Calculated properties

1. Ca2 Ga1 Zn3 (Cm): r2SCAN zz component of the Ga electric-field-gradient tensor in its principal axis system 3.87 ×10²¹ V/m², electric field gradient asymmetry η at the gallium nucleus 0.43, Ga NQCC (absolute value) 16.0 MHz, highest NQR transition frequency for Ga 8.24 MHz
2. Cl6 In2 Li1 Np1 (C2/m): r2SCAN+U zz component of the Li electric-field-gradient tensor in its principal axis system -0.036 ×10²¹ V/m², electric field gradient asymmetry η at the lithium nucleus 0.45, Li NQCC (absolute value) 0.035 MHz, highest NQR transition frequency for Li 0.018 MHz, zz component of the In electric-field-gradient tensor in its principal axis system -1.10 ×10²¹ V/m², electric field gradient asymmetry η at the indium nucleus 0.33
3. Cr1 Ir1 N1 V2 (P4/mmm): r2SCAN zz component of the V electric-field-gradient tensor in its principal axis system -6.25 ×10²¹ V/m², electric field gradient asymmetry η at the vanadium nucleus 0.28, V NQCC (absolute value) 7.86 MHz, highest NQR transition frequency for V 1.67 MHz, zz component of the Cr electric-field-gradient tensor in its principal axis system -3.62 ×10²¹ V/m², electric field gradient asymmetry η at the chromium nucleus 0.43
4. Ba2 Hf1 Mn1 Se5 (Cmc21): r2SCAN+rVV10 zz component of the Mn electric-field-gradient tensor in its principal axis system 5.07 ×10²¹ V/m², electric field gradient asymmetry η at the manganese nucleus 0.49, Mn NQCC (absolute value) 40.5 MHz, highest NQR transition frequency for Mn 11.6 MHz, zz component of the Hf electric-field-gradient tensor in its principal axis system -19.2 ×10²¹ V/m², electric field gradient asymmetry η at the hafnium nucleus 0.41
5. C2 Nd1 Ni1 (Amm2): r2SCAN zz component of the Ni electric-field-gradient tensor in its principal axis system 2.03 ×10²¹ V/m², electric field gradient asymmetry η at the nickel nucleus 0.27, Ni NQCC (absolute value) 7.97 MHz, highest NQR transition frequency for Ni 4.03 MHz, zz component of the C electric-field-gradient tensor in its principal axis system -3.30 ×10²¹ V/m², electric field gradient asymmetry η at the carbon nucleus 0.30
6. Ag1 Pd4 Pt1 (Fddd): r2SCAN zz component of the Ag electric-field-gradient tensor in its principal axis system -1.84 ×10²¹ V/m², electric field gradient asymmetry η at the silver nucleus 0.19
7. K2 Se4 Tb1 Y1 (P2/m): r2SCAN+rVV10 zz component of the Y electric-field-gradient tensor in its principal axis system 1.06 ×10²¹ V/m², electric field gradient asymmetry η at the yttrium nucleus 0.03
8. Ca2Ni6P3 (P-62m): r2SCAN zz component of the Ca electric-field-gradient tensor in its principal axis system 0.77 ×10²¹ V/m², electric field gradient asymmetry η at the calcium nucleus 0.00, Ca NQCC (absolute value) 0.762 MHz, highest NQR transition frequency for Ca 0.163 MHz, zz component of the P electric-field-gradient tensor in its principal axis system -0.59 ×10²¹ V/m², electric field gradient asymmetry η at the phosphorus nucleus 0.30
9. Al1 Sr3 Zn1 (Cmcm): r2SCAN+rVV10 zz component of the Zn electric-field-gradient tensor in its principal axis system -0.30 ×10²¹ V/m², electric field gradient asymmetry η at the zinc nucleus 0.11, Zn NQCC (absolute value) 0.880 MHz, highest NQR transition frequency for Zn 0.263 MHz, zz component of the Al electric-field-gradient tensor in its principal axis system 0.41 ×10²¹ V/m², electric field gradient asymmetry η at the aluminum nucleus 0.27
10. Ta5Ga2Sb (Fmmm): r2SCAN zz component of the Sb electric-field-gradient tensor in its principal axis system 12.7 ×10²¹ V/m², electric field gradient asymmetry η at the antimony nucleus 0.44, Sb NQCC (absolute value) 167 MHz, highest NQR transition frequency for Sb 48.5 MHz
11. C14H13NO4S (P21): r2SCAN+rVV10 zz component of the N electric-field-gradient tensor in its principal axis system -10.5 ×10²¹ V/m², electric field gradient asymmetry η at the nitrogen nucleus 0.27, N NQCC (absolute value) 5.17 MHz, highest NQR transition frequency for N 4.23 MHz, zz component of the S electric-field-gradient tensor in its principal axis system 3.30 ×10²¹ V/m², electric field gradient asymmetry η at the sulfur nucleus 0.44
12. C16H14Ag4I5N (Pc): r2SCAN+rVV10 zz component of the N electric-field-gradient tensor in its principal axis system -2.98 ×10²¹ V/m², electric field gradient asymmetry η at the nitrogen nucleus 0.24, N NQCC (absolute value) 1.47 MHz, highest NQR transition frequency for N 1.20 MHz